{"formula": "triclinic Cs₆K₂BaTi₂O₉", "sg": "P1̄", "xc": "r²SCAN", "cell volume V (Z = 2) [Å³]": 947.6, "volume per atom [Å³]": 23.69}
{"formula": "Ba2InBi5", "sg": "I4mm", "xc": "PBEsol", "cell volume V (16 atoms) [Å³]": 516.7}
{"formula": "tetragonal digallium pentatelluride", "sg": "I4/m", "xc": "PET-OMAD-S (machine-learned potential)", "volume of the unit cell (Z = 2) [Å³]": 420.0}
{"formula": "CoAgCuAl", "sg": "Pmmm", "xc": "EAM (force field)", "remark": "doubtful: it relaxed to a cell whose proportions differ from the given one's by over 8%", "unit cell volume (Z = 1) [Å³]": 57.75, "volume per atom [Å³]": 14.44}
{"formula": "rhombohedral BaSrHf₂O₆", "sg": "R3", "xc": "optB88-vdW", "cell volume (hexagonal axes) [Å³]": 467.8, "number of formula units Z": 3}
{"formula": "orthorhombic RhPt₂", "sg": "Immm", "xc": "r²SCAN", "volume of the conventional unit cell [Å³]": 89.52, "number of atoms in the cell": 6}
{"formula": "CsNaCdS2", "sg": "P3m1", "xc": "WC", "unit-cell volume (Z = 1) [Å³]": 138.6, "volume per atom [Å³]": 27.73}
{"formula": "orthorhombic AgSn₂Se₃", "sg": "Immm", "xc": "PBEsol", "volume of the conventional unit cell (Z = 2) [Å³]": 282.9}
{"formula": "Rb3AgTe", "sg": "P63/m", "xc": "HSE06", "conventional cell volume [Å³]": 457.6, "number of formula units Z": 2, "volume per atom [Å³]": 45.76}
{"formula": "rhombohedral Cu₂MgP₂S₆", "sg": "R3", "xc": "r²SCAN", "cell volume V (hexagonal axes, Z = 3) [Å³]": 668.2}
{"formula": "monoclinic yttrium tantalate", "sg": "P2₁/c", "xc": "r²SCAN", "volume of the conventional unit cell (12 atoms) [Å³]": 157.5}
{"formula": "orthorhombic Ag₂Te₃", "sg": "Immm", "xc": "LDA", "volume of the conventional unit cell (Z = 2) [Å³]": 275.5, "volume per atom [Å³]": 27.55}
{"formula": "Ti4O7", "sg": "P-1", "xc": "r²SCAN+U", "unit cell volume (Z = 2) [Å³]": 236.3}
{"formula": "Ba2PtAg3Sn4", "sg": "P-4m2", "xc": "r²SCAN", "conventional cell volume [Å³]": 262.5, "number of formula units Z": 1}
{"formula": "monoclinic In₃AsTe₃", "sg": "Cm", "xc": "r²SCAN+rVV10", "unit cell volume (14 atoms) [Å³]": 469.3}
{"formula": "Ag2Al7", "sg": "P-31m", "xc": "r²SCAN", "unit cell volume [Å³]": 146.2, "number of atoms in the cell": 9}